Simulation summary

In2O3: In2O3 with 1 F and 2 H added, structure 4fee1d by PBEsol → energy from the start 0.81 eV
LiTbW2O8 (lithium terbium tungsten oxide) (P1, No. 1) by DFT-r2SCAN → density 7.53 g/cm³
Y2ScInN4 (yttrium scandium indium nitride) (Cccm, No. 66) by PET-OMat-S+D3(BJ) (machine-learned potential) → shear modulus (Hill average) 110.7 GPa, Young's modulus (Hill average) 271.7 GPa, highest zone-centre vibration of the computed cell 599.0 cm⁻¹, energy relative to the I-4m2 order -4.847 meV/atom, Poisson's ratio (Hill average) 0.227, longitudinal speed of sound in a polycrystal 7.126 km/s
tellurium dioxide (P-421m, No. 113) by r2SCAN, of the electrons alone, at long wavelengths → birefringence 0.421, refractive index 2.035; vs lab value: TeO2 (phase not stated): refractive index = 2.35 (visible); TeO2 (tellurite, Pbca): size of the birefringence = 0.35 (single crystal, at 671 nm)